Calculated properties

KMgCuS2 (P2/c, no. 13)
functional: r2SCAN+D3(BJ)-ATM
average electronic part of the relative permittivity: 4.009
polarization-averaged long-wavelength refractive index: 2.002